Computed values

[r2SCAN+rVV10 shifted to the HSE06 gap] Nb₃Br₈ (P3̄m1, No. 164): computed offset of the absorption onset above the band gap = 0.10 eV, direct absorption edge (α = 10 μm⁻¹) = 1.50 eV, α_direct at λ = 589 nm = 5.0 per μm, ideal solar conversion efficiency of a 0.5 micron thick PV cell without phonon-assisted absorption = 25.6 %
[r2SCAN shifted to the HSE06 gap] Al₆MgO₁₀ (Cm, No. 8): direct absorption edge (α = 1 μm⁻¹) = 6.10 eV, computed offset of the absorption onset above the band gap = 1.40 eV, direct absorption edge (α = 10 μm⁻¹) = 7.96 eV, α_direct at λ = 589 nm = 0.00 per μm, ideal solar conversion efficiency of a 0.5 micron thick PV cell without phonon-assisted absorption = 0.0 %